Calculated properties

formula; symmetry; functional; result
tetragonal WO3(001)/tetragonal SrWO4(001); -; r2SCAN+rVV10 with HSE06 band edges; "valence offset (film less substrate) 0.275 eV; conduction offset (film less substrate) -4.01 eV"
Ti6NS2; C2/m; r2SCAN meta-GGA; "plasma frequency 2.55 eV; rms Fermi velocity 2.27 ×10⁵ m/s; resistivity times mean free path 18.7 ×10⁻¹⁶ Ω m²; lowest plasma frequency 2.19 eV; highest plasma frequency 2.75 eV; resistivity times mean free path along best axis 16.4 ×10⁻¹⁶ Ω m²"